Simulation summary

molybdenum diselenide (MoSe2), two-dimensional crystal, bilayer, one layer rotated by 180°, Se directly above Se | LDA | electron affinity: 3.92 eV
trigonal ordered Mg0.25Cd0.25Zn0.5O (P3m1), (11-20) slab, 5.0 Å thick film | LDA | surface electron affinity: 4.22 eV
trigonal CsTlI2 (P-3m1), (10-10) slab, 4.5 Å thick film | HSE06@PBE | surface electron affinity: 2.40 eV
TiGe2O6 (C2), (001) surface, 17.6 Å film | r²SCAN+rVV10 | surface electron affinity: 4.07 eV
GeO2, (101) film, about 7 Å thick, with Se for the outermost O | LDA | electron affinity: 4.82 eV
scheelite-type silver perrhenate, (001) slab, 8.7 Å thick film | PBE | surface electron affinity: 5.25 eV
hexagonal LiCuS (P6_3/mmc), (11-20) slab, 9.7 Å thick film | B3LYP | surface electron affinity: 2.70 eV
orthorhombic ordered InTe0.5S0.5 (Pmn2_1), (100) slab, 8.4 Å thick film | revTPSS | surface electron affinity: 4.33 eV